DFT results

TiV₂Cr (space group P4/mmm, no. 123), neutral Cr on the Ti site (Cr(Ti)), 32-atom cell, from the pure elements by HSE (remark: doubtful: it includes the strain energy of another functional's geometry) → E_form 1.37 eV
Ba₃P₃I₂ (space group Pnma, no. 62) by r²SCAN+rVV10 → interband ε_2 at 3 eV 1.7, interband ε_2 at 5 eV 5.2
PdGeSb (space group P2₁/c, no. 14) by r²SCAN → ħω_p (intraband, unscreened) 2.17 eV, lowest of the three principal unscreened plasma energies 2.02 eV, lowest plasmon energy 16.34 eV, total solar absorptance of an opaque surface 41 %, T_lum (film thickness 10 nm) 13 %, spectral width of the indefinite-permittivity range 0.00 eV
Hf₂V₃Si₄ (space group P2₁/c, no. 14) by r²SCAN → shear modulus 125 GPa, tensile modulus 305 GPa, transverse contraction ratio 0.22, D_calc 7.88 g/cc, incompressibility K 183 GPa, universal elastic anisotropy (A_U) 0.10
Au on top of ZnTe(001) by r²SCAN → interfacial energy σ 0.67 J m⁻²
Ba2MgP2 (space group Ibam) by HSE → calculated bandgap energy 1.26 eV
KLa2NbO6 (space group C2/m) by r²SCAN → elastic stiffness constant C11 195 GPa, elastic stiffness constant C12 50.0 GPa, elastic stiffness constant C13 61.0 GPa, elastic stiffness constant C22 205 GPa, elastic stiffness constant C23 59.7 GPa, elastic stiffness constant C33 152 GPa
Fm-3m HfC(100) on I-4 BAsO4(100) by r²SCAN+rVV10 with HSE06 band edges (remark: this method failed a lab check: a barrier's change between two metals on one substrate) → n-type Schottky barrier 1.25 eV, p-type Schottky barrier 5.49 eV
VSe₂F₅ (space group P1̄, no. 2) by HSE → largest sphere-integrated V moment magnitude 0.75 μ_B, largest sphere-integrated Se moment magnitude 0.18 μ_B
Ti₂V₅Mo₄ (space group C2/m, no. 12) by r²SCAN → Ti 3d orbital occupancy per atom 2.9, centroid of the occupied Ti 3d PDOS (E_F = 0) -1.44 eV, V 3d orbital occupancy per atom 3.9, centroid of the occupied V 3d PDOS (E_F = 0) -1.46 eV, Mo 4d orbital occupancy per atom 5.5, centroid of the occupied Mo 4d PDOS (E_F = 0) -2.02 eV
BaCoO₂ (space group P3₁21, no. 152) by r²SCAN+U → effective mass of electrons 0.63 m₀
MnFe₂Rh₃ (space group P4/mmm, no. 123) by r²SCAN → principal component of the electric field gradient at the manganese site -0.03 ×10²¹ V/m², principal component of the electric field gradient at the iron site 0.17 ×10²¹ V/m², EFG asymmetry parameter η at the Fe site 0.00
TiAu4 (space group I4/m), +1% biaxial strain in the (001) plane by HSEsol → volume per atom 16.4 A^3/atom
HfTi₂Ni₃PdAs₄ (space group Pm, no. 6), mobile holes (h⁺) by r²SCAN + SOC (remark: The undoped crystal's own electrons and holes change the coefficient by 10 μV/K or more up to 10²⁰ per cm³ at 300 K, up to 10²¹ at 600 K and up to 10²¹ at 900 K, and the second set's often at heavier doping and lower temperature too. Those values, of which some even have their sign reversed, hang on the overlap, and on giving electrons and holes the same relaxation time. r2SCAN can close a real gap. HSE06 gives these bands no gap) → maximum PF/τ at 300 K 4.8 ×10¹⁰ W/(m K² s), maximum PF/τ at 600 K 4.4 ×10¹⁰ W/(m K² s), maximum PF/τ at 900 K 2.0 ×10¹⁰ W/(m K² s)
MgPd₅Sb (space group P4/mmm, no. 123) by r²SCAN → K_0 140 GPa
Ti₂MoAu(110) slab (space group Fm3̄m, no. 225), 4.5 Å film by r²SCAN+SOC → DOS near E_F (about ±0.2 eV) 0.970 states/eV per atom